La2AgSi2 [C2/m] by WC -> cell volume (20 atoms) 475.6 Å³, volume per atom 23.78 Å³
CrMn2Cu [Fm-3m] by MS-B86bl (remark: doubtful) -> volume of the conventional unit cell 214.1 Å³, number of formula units Z 4, volume per atom 13.38 Å³
monoclinic SnGeO₃ [P2₁/c] by r2SCAN+rVV10 -> unit cell volume 350.8 Å³, number of formula units Z 4
orthorhombic Na₂Mn(SO₄)F₂ [Cmcm] by r²SCAN -> unit-cell volume (Z = 4) 499.6 Å³